Computed values

[r²SCAN+U] strontium iron oxide (Sr4Fe4O11) (Cmmm): volume of the conventional unit cell = 463.2 Å³, number of atoms in the cell = 38
[HSE06 hybrid DFT] intermetallic Ru2Ni3Pt5Pd2 (Imm2) (remark: doubtful: the cells may be in different spin or electronic states, so their differences needn't come from the stated change): volume of the conventional unit cell = 341.4 Å³, number of atoms in the cell = 24, volume per atom = 14.23 Å³
[DFT (PBE)] VSiCSn (P3m1): volume of the conventional unit cell = 71.82 Å³, number of formula units Z = 1
[r2SCAN meta-GGA] intermetallic SrLaCd (P4/mbm): volume of the conventional unit cell = 455.0 Å³, number of formula units Z = 4, volume per atom = 37.92 Å³